Computed values

Task: estimate the DFT (r2SCAN) result for Sr2Mg3AlSn4 [P-4m2].
Answer: total DOS at the Fermi energy calculated with SOC 0.20 per eV per atom

Task: estimate the r2SCAN with HSE06 band edges result for O-site F in calcium yttrium zirconium oxide (CaY2ZrO6) [R3] (at (0.06, 0.67, 0.27) on the 9b Wyckoff position) (remark: further charges may be stable).
Answer: 300 K emission peak width (FWHM) for capture of a VBM hole by the 0 charge state 0.68 eV

Task: estimate the DFT (r2SCAN) result for ScCmSe3 [Cmcm].
Answer: electron m* (∥ a) 0.41 m₀, effective electron mass in the c direction 0.84 m₀ and m_e*[010] 0.85 m₀

Q: What does r2SCAN with HSE06 band edges give for O-site N in Ta2O3(TeO3)2 [P2_1/c] (site multiplicity 4, Wyckoff letter e, coordinates 0.28 0.07 0.91)?
A: The (3+/2+) triple donor level above the valence band is 1.75 eV and the (3+/2+) triple donor level below the conduction band is 2.92 eV.